C4MoNb2W (P3m1, #156) | r²SCAN+SOC | conventional cell volume 87.55 Å³ | number of formula units Z 1